| crystal | symmetry | system | functional | remark | result |
|---|---|---|---|---|---|
| GaBPAs | R3m | +2.4% biaxial strain in the (0001) plane, other dimensions held | r2SCAN | without LO-TO splitting | highest phonon wavenumber at q = 0 (without LO–TO splitting) 702 cm⁻¹ |
| MoTiN2 | #123 | - | r2SCAN | - | unscreened free-carrier plasma energy ħω_p 6.18 eV; minimum unscreened plasma energy over polarizations 6.03 eV; ħω of the lowest plasmon 12.61 eV; −ε′/ε″ (633 nm) 1.3; opaque-surface solar absorptance α_sol 25 %; visible transmittance T_vis at a film thickness of 10 nm 32 % |
| Y3LiTe4 | #139 | - | PBEsol | - | volume 27.7 Å^3/atom |
| tetragonal YOF | #129 | (001) facet, terminated by F over Y | r2SCAN | - | height of occupied surface states above the valence-band maximum (VBM) 0.20 eV; mean in-plane tensile surface stress -3.4 N/m |
| InPtEr | #189 | (0001) facet, terminated by Er3Pt over Pt2In3 and, on the other side, terminated by Pt2In3 over Er3Pt | r2SCAN | - | averaged surface energy E_surf 1.41 J/m^2; mean tensile surface stress τ (in-plane average) 1.1 N/m |
| Pt2YSi2 | #69 | - | r2SCAN | - | interband imaginary permittivity ε″ at 0.5 eV 42; interband imaginary permittivity ε″ at 0.75 eV 33; interband imaginary permittivity ε″ at 1 eV 29; interband imaginary permittivity ε″ at 1.25 eV 22; interband imaginary permittivity ε″ at 1.5 eV 19; interband imaginary permittivity ε″ at 2 eV 15 |
| Si0.73La0.12Al0.1B0.05O1.865 glass | - | - | r2SCAN+rVV10 | a learned potential made the glass | ρ 2.793 g/cm3; Young's modulus of elasticity 64.650 GPa; average coordination number of the cations 4.234; mean bond distance 1.788 angstrom; formation energy per atom -3.067 eV/atom |
| Rh5AlTa2 | #123 | far pair | MS-B86bl | - | DOS near EF (about ±0.4 eV) 0.354 states/eV per atom |
| Lu2BaO4 | #62 | - | G₀W₀@r2SCAN | - | calculated QP gap at the G0W0 level 5.42 eV |
| Rh3CrSe4 | #215 | - | r2SCAN | With all its spins parallel, the crystal lies 3.5 meV per spin above this order in r2SCAN, which is far more than in the model. So its spins don't follow the model, and none of these values can be relied on | Curie–Weiss θ 293 K |
| AlRbP2S7 | #5 | - | r2SCAN+rVV10 | - | C44 5.5 GPa; C55 9.4 GPa; C66 25.7 GPa; C15 2.6 GPa; C25 -3.1 GPa; C35 0.0 GPa |
| Sr2BaSb2 | #164 | - | r2SCAN and r2SCAN+rVV10 | - | static k value 13.2 |
| Ca5Ba7 | #65 | - | r2SCAN | - | Ba 5p electron count per atom (filled states) 6.0; occupied Ba 5p band center relative to the Fermi level -14.59 eV |
| Na2HPO4 | #14 | electrons in the conduction band | HSE06 with spin–orbit coupling | - | thermoelectric power (TEP) at 900 K with doping of 1e+18 per cubic centimetre -548 uV/K; thermoelectric power (TEP) at 900 K with doping of 1e+19 per cubic centimetre -351 uV/K; thermoelectric power (TEP) at 900 K with doping of 1e+20 per cubic centimetre -167 uV/K |
| Al5Pt4Rh | #83 | - | HISS | - | DOS near EF (about ±0.2 eV) 0.234 states/eV per atom |
| LuxSc1−xAg4 (x = 0.25) | #87 | random-alloy phase | r2SCAN | - | E_form -0.19 eV/atom |
| Fm-3m VH2(111) on Fm-3m HfO2(111) | - | - | r2SCAN+rVV10 | this method failed a lab check: work of separation | work of interfacial separation 0.89 J/m^2 |
| Sc2VB6 | P6/mmm | - | r2SCAN | - | Sc 3d electron count per atom (filled states) 1.9; occupied Sc 3d band center relative to the Fermi level -3.01 eV; V 3d electron count per atom (filled states) 3.7; occupied V 3d band center relative to the Fermi level -2.10 eV; B 2p electron count per atom (filled states) 2.6; occupied B 2p band center relative to the Fermi level -4.19 eV |
| 2H-NbSe2 | - | - | r2SCAN+rVV10 | - | magnetic moment 0.29 Bohr magnetons per atom |
| Sn3Pd2NiSc3 | #189 | - | r2SCAN | - | unscreened free-carrier plasma energy ħω_p 3.07 eV; minimum unscreened plasma energy over polarizations 1.35 eV; ħω of the lowest plasmon 13.92 eV; opaque-surface solar absorptance α_sol 45 %; visible transmittance T_vis at a film thickness of 10 nm 21 %; energy width ΔE of the hyperbolic window 0.19 eV |
| Co | Fm-3m | - | GW (G₀W₀@PBEsol) | - | DOS near EF (about ±0.2 eV) 1.122 states/eV per atom; spin polarization near the Fermi level -70.71 % |
| AlGa2Sr4 | #166 | - | r2SCAN | - | DOS near EF (about ±0.2 eV) 0.744 states/eV per atom |
| ScMnSe3 | #12 | - | HSE06 | - | calculated energy band gap 0.29 eV |
| LaCuO3 | Pbcm | - | r2SCAN | - | one-dimensional rms displacement of La atoms at 0 K 0.032 angstrom; one-dimensional rms displacement of Cu atoms at 0 K 0.037 angstrom; one-dimensional rms displacement of O atoms at 0 K 0.057 angstrom |
| NaIO3 | #161 | - | r2SCAN | without LO-TO splitting | highest phonon wavenumber at q = 0 (without LO–TO splitting) 791 cm⁻¹ |
| BeZnTe2 | #31 | (010) facet, terminated by Te over Zn and, on the other side, terminated by BeTe over BeTe | r2SCAN+rVV10 | - | averaged surface energy E_surf 0.46 J/m^2; mean tensile surface stress τ (in-plane average) 0.2 N/m |
| AlNi6W | #123 | - | r2SCAN | - | spectral reflectance R(λ) at 450 nm 63 %; spectral reflectance R(λ) at 550 nm 61 %; spectral reflectance R(λ) at 633 nm 67 %; spectral reflectance R(λ) at 650 nm 67 % |
| F-43m BN(100) on P-4m2 Ga2AsP(001) [zincblende (100)] | - | - | r2SCAN+rVV10 | - | minimum interfacial distance 1.75 angstrom |
| AuSc2Y | #63 | - | r2SCAN | - | local magnetic moment on Y 0.21 μB; local magnetic moment on Sc 0.22 μB; local magnetic moment on Au 0.03 μB |
| NdGa3(BO3)4 | R32 | at 300 K | r2SCAN | - | lattice thermal conductivity κL 5.0 W m⁻¹ K⁻¹; phonon thermal conductivity of the isotopically pure crystal 5.1 W m⁻¹ K⁻¹; lattice contribution to the thermal conductivity with 100 nm grains 4.1 W m⁻¹ K⁻¹; thermal diffusivity α (lattice only) 1.9 mm²/s; ρc_v 2.65 MJ/(m³ K); heat-capacity-weighted mean anharmonic linewidth relative to frequency (%) 1.8 |
| Fm-3m NbC(100) on P6_3/mmc Tm(0001) | - | - | r2SCAN+rVV10 | - | work of interfacial separation 3.08 J/m^2; minimum interfacial distance 2.38 angstrom; contact potential difference 0.238 eV |
| Cu2MgSnSe4 | I-4 | - | HSE06 | - | calculated lowest direct bandgap 0.97 eV |